{"compound": "Au3GdO6", "space_group": "I4_1/a", "system": "gap: HSE06, wavelength: 589, thickness: 500", "method": "an independent-particle absorption spectrum (r2SCAN, shifted to HSE06's gap)", "calculated absorption onset offset E_onset − Eg [eV]": 0.39, "RI at 589 nm": 2.54, "Δn at 589 nm": 0.224}
{"compound": "Ti2PbO6", "space_group": "Pbcn", "system": "gap: HSE06, wavelength: 589, thickness: 500", "method": "an independent-particle absorption spectrum (r2SCAN, shifted to HSE06's gap)", "calculated absorption onset offset E_onset − Eg [eV]": 0.18, "RI at 589 nm": 2.51, "Δn at 589 nm": 0.132}